Y2Rh2In intermetallic (space group Immm), (011)-oriented surface, outermost layer a half layer of In, subsurface Rh
functional: r2SCAN
work function Φ: 3.86 eV